Crystal; Space group; Theory; Result
Mo3Cr2; P4/mmm; hybrid DFT (HSE06); theoretical bandgap energy 0.0 eV
tetragonal Sc5In2Si; I4/mcm; DFT (r2SCAN); "ωp 2.26 eV; RMS Fermi velocity 2.28 ×10⁵ m/s; resistivity–mean free path product (ρλ) 23.9 ×10⁻¹⁶ Ω m²; lowest plasma frequency ωp 1.81 eV; largest intraband plasma frequency 2.97 eV; resistivity × MFP along the best axis 14.9 ×10⁻¹⁶ Ω m²"